DFT results

PET-MAD-S 1.6+D3(BJ) (machine-learned potential) gives sodium bismuth sulfide (space group P4/mmm, No. 123) a cell volume V (4 atoms) of 89.48 Å³ and a volume per atom of 22.37 Å³.
SevenNet-l3i5 (machine-learned potential) predicts that In2TaAlB8 (space group P6/mmm) has a cell volume V of 143.6 Å³ and a number of formula units Z of 1.